Simulation summary

[r2SCAN+rVV10] Ag2SnCl4 (space group I41/amd): magnitude of C_Q(Cl) = 5.76 MHz, highest NQR transition frequency for Cl = 3.28 MHz
[r2SCAN meta-GGA] Tutton's salt Cs2Mg(SO4)2·6H2O: magnitude of C_Q(Mg) = 3.82 MHz, highest NQR transition frequency for Mg = 1.06 MHz, electric field gradient (EFG) V_zz at sulfur nuclei = -0.65 ×10²¹ V/m², electric field gradient asymmetry η at the sulfur nucleus = 0.88, magnitude of C_Q(S) = 1.09 MHz, highest NQR transition frequency for S = 0.609 MHz
[r2SCAN+rVV10] Rb3SrCa2Cl9 (space group P-3m1): magnitude of C_Q(Ca) = 0.114 MHz, highest NQR transition frequency for Ca = 0.024 MHz
[r2SCAN meta-GGA] Mg2PdAl3 (space group R-3m): magnitude of C_Q(Al) = 4.36 MHz, highest NQR transition frequency for Al = 1.18 MHz